DFT results

compound	space group	case	theory	vacuum work function [eV]
BiAsSe	Pnma	(101) surface, ending in Se over Bi	r2SCAN+rVV10	4.64